Computed values

A N_B center in BN (space group P63/mmc, #194) was studied in r2SCAN+rVV10 with HSE06 band edges (remark: further charges may be stable; The perfect crystal gains by a distortion that a defect or a carrier set off in another calculation, so it is probably unstable at 0 K, and these numbers are for the undistorted form), where its number of unpaired electrons in the +1 charge state equals 1 and its number of unpaired electrons in the 0 charge state equals 0.00.
Y3ScS6 (space group P21/m, #11) was studied in HSE06, where its computed direct gap Eg^dir equals 1.85 eV and its computed band gap including spin-orbit coupling equals 1.84 eV.
Ba4Sn2O (space group P21/m, #11) was studied in HSE06+SOC, where its ratio of electrical conductivity to relaxation time along the highest-conductivity axis at 300 K without doping equals 5.4 ×10¹⁸ per Ω m s, its ratio of electrical conductivity to relaxation time along the highest-conductivity axis at 600 K without doping equals 12 ×10¹⁸ per Ω m s, its ratio of electrical conductivity to relaxation time along the highest-conductivity axis at 900 K without doping equals 18 ×10¹⁸ per Ω m s, its second-largest eigenvalue of the σ/τ tensor at zero doping and 300 K equals 4.3 ×10¹⁸ per Ω m s, its second-largest eigenvalue of the σ/τ tensor at zero doping and 600 K equals 7.1 ×10¹⁸ per Ω m s and its second-largest eigenvalue of the σ/τ tensor at zero doping and 900 K equals 9.9 ×10¹⁸ per Ω m s.
Within r2SCAN, V2Mo (space group Fmmm, #69) is found to have a spectral width of the indefinite-permittivity range of 0.00 eV and an average interband ε₂ between 800 and 2500 nm of 33.
Within r2SCAN, ScTi2Pd9 (space group P4/mmm, #123) is found to have an imaginary part of the dielectric constant due to interband transitions at 0.5 eV of 2.9, an imaginary part of the dielectric constant due to interband transitions at 0.75 eV of 3.2, an imaginary part of the dielectric constant due to interband transitions at 1 eV of 14, an imaginary part of the dielectric constant due to interband transitions at 1.25 eV of 33, an imaginary part of the dielectric constant due to interband transitions at 1.5 eV of 44 and an imaginary part of the dielectric constant due to interband transitions at 2 eV of 45.
Within HSE06, C4H6N2O4S (space group P-1, #2) is found to have a computed direct gap Eg^dir of 3.89 eV and a computed band gap including spin-orbit coupling of 3.87 eV.
CaSbNO2 (space group Ima2, #46) was studied in mBEEF, where its average electron effective mass equals 0.49 mₑ.
Within r2SCAN, TiZnBi (space group I4/mmm, #139) is found to have an average volume per atom of 20.4 Å^3/atom.
Within r2SCAN+rVV10, Tl2AgPSe4 (space group I-4, #82) is found to have a hole effective mass in the ab plane of 0.40 mₑ and an effective hole mass along the crystallographic c axis of 2.7 mₑ.
CrSb2S6 (space group C2/m) (at 600 K) was studied in r2SCAN+rVV10, where its phonon frequency below which 50% of the heat is carried for a grain size of 100 nm equals 60 cm-1 and its phonon frequency below which 90% of the heat is carried for a grain size of 100 nm equals 130 cm-1.
Ba3Ca5 (space group Cmmm) was studied in r2SCAN, where its elastic constant C11 equals 17.4 GPa, its elastic constant C12 equals 9.9 GPa, its elastic constant C13 equals 12.5 GPa, its elastic constant C22 equals 17.9 GPa, its elastic constant C23 equals 12.5 GPa and its elastic constant C33 equals 12.1 GPa.
Within PET-MAD-S 1.6 (machine-learned potential), CsNaMgPb (space group Ama2) (remark: without LO-TO splitting) is found to have a highest-frequency Γ mode without LO–TO splitting of 290 cm-1.